DFT results

formula; symmetry; system; functional; remark; result
V4SiC2; Cmcm; -; r²SCAN; -; "imaginary part of the dielectric constant due to interband transitions at 3 eV 16; imaginary part of the dielectric constant due to interband transitions at 5 eV 11"
Ir4NbY2Si3; P-4m2, no. 115; arsenic on the silicon site (AsSi) (5-fold site), 1 out of 12; optB88-vdW; doubtful: it includes the strain energy of another functional's geometry; substitutional energy 1.01 eV
NbAlCN; P3m1, no. 156; (11-20) surface plane, 8.1 Å thick film; HSE06; doubtful: it includes the strain energy of another functional's geometry; specific surface energy 1.49 J m⁻²
RuZr2Si2; C2/m, no. 12; -; r²SCAN; -; "ρ_calc 6.65 g cm⁻³; E_hull (compound itself excluded from the hull) 15 meV per atom; crystal binding energy relative to isolated atoms 6.37 eV atom⁻¹; electronic DOS g(E_F) 0.41 per eV per atom"
hcp Al; -; -1.6% [0001] uniaxial strain; vdW-DF2; -; lowest Γ-point phonon frequency excluding acoustic modes (imaginary reported as negative) 124.7 cm^-1
Sr2CuNiCoFeN4; P1; -; r²SCAN; -; "ρ_calc 5.62 g cm⁻³; E_hull (compound itself excluded from the hull) 74 meV per atom; crystal binding energy relative to isolated atoms 4.44 eV atom⁻¹; electronic DOS g(E_F) 0.18 per eV per atom"
NbGaO4; C2/m, no. 12; fluorine on the oxygen site (FO), site multiplicity 4, Wyckoff letter i, coordinates 0.14, 0, 0.02; HSE06; further charges may be stable; "(+1/0) thermodynamic transition level above the valence band edge 4.00 eV; (+1/0) thermodynamic transition level below the conduction band edge 1.12 eV"
C14H14N8NiO2; P21/c, no. 14; -; r2SCAN+rVV10; -; ΔH_f -0.04 eV atom⁻¹
kagome Sn2Fe3; R-3m, no. 166; neutral iron vacancy (VFe), Fe-rich; r²SCAN; -; defect formation enthalpy ΔH_f 0.70 eV
NaPb2LaBr8; P2/m; -; r2SCAN+rVV10; -; ΔH_f -1.53 eV atom⁻¹
La2Na4Br9; P-3c1, no. 165; -; r2SCAN+rVV10; -; "mean Bader charge on sodium atoms 0.88 e; mean Bader charge on lanthanum atoms 1.78 e; mean Bader charge on bromine atoms -0.78 e"
Pd3Sr2; Cmce, no. 64; -; r²SCAN; -; "average Bader volume of Sr 19.5 Å3; average Bader volume of Pd 26.0 Å3"
Rh4InSb3; Pm; 121Sb Mössbauer spectrum; r²SCAN; -; average isomer shift relative to InSb 1.32 mm/s
CuClF4; P2/c, no. 13; -; r2SCAN+rVV10; -; mean atomic volume 14.4 Å³ per atom
C15H11NO2S6; P-1; -; r2SCAN+rVV10; -; "m_e* at 12° from [10−1] 5.1 mₑ; m_e* at 10° from [110] 10 mₑ; m_e* at 18° from [1−11] 32 mₑ"
InSb2Se; -; sheet, bilayer, 180° twist, Sb on top of Se; mBEEF; -; density of states within about 0.2 eV of the Fermi energy 0.406 states/eV per atom
La5AuSi2; I4/mcm; -; r²SCAN; -; "hull distance 27 meV per atom; crystal binding energy relative to isolated atoms 4.71 eV atom⁻¹; ρ_calc 6.78 g cm⁻³; formation energy E_f calculated with spin–orbit coupling (SOC) -0.667 eV atom⁻¹"
Fm-3m HfN(100) on R-3m LiPb(10-11); -; -; r2SCAN+rVV10; -; "ideal work of separation 1.48 J m⁻²; shortest film–substrate distance 3.12 angstrom; Φ(HfN) − Φ(LiPb) -1.78 eV"
SrCuAgSb2; I-4m2; -; r2SCAN+rVV10; -; "intensity reflection coefficient at 450 nm 51 %; intensity reflection coefficient at 550 nm 43 %; intensity reflection coefficient at 633 nm 46 %; intensity reflection coefficient at 650 nm 46 %"
Hf2TiAuC; P4/mmm; -; r²SCAN; -; "electric field gradient asymmetry η at the hafnium nucleus 0.01; V_zz at the Ti nucleus -13.7 ×10²¹ V/m²; electric field gradient asymmetry η at the titanium nucleus 0.00"
C6H4ClNO2; P-1, no. 2; -; HSE06+D3; -; CBM effective mass 1.55 mₑ
C24H18Cu2I2N4O3; C2, no. 5; hydrogen vacancy (VH), direct coordinates 0.13 0.89 0.68, Wyckoff symbol 4c; r2SCAN+rVV10 with HSE06 band edges; further charges may be stable; "unpaired electron number in the q = 0 state 1; unpaired electron number in the q = -1 state 0.00"
NaFeO4Se; Pbca, no. 61; -; r2SCAN+U+rVV10; -; ρ_calc 4.14 g cm⁻³
ordered Ba0.8Sr0.2Te; I4/mmm, no. 139; -; r2SCAN+rVV10 shifted to the HSE06 gap; -; "n_∞ 2.33; optical permittivity ε_opt 5.43; RI at 589 nm 2.54; birefringence Δn at long wavelengths 0.000; birefringence Δn at 589 nm 0.000; energy at which direct absorption first reaches 1 per micrometre 2.68 eV"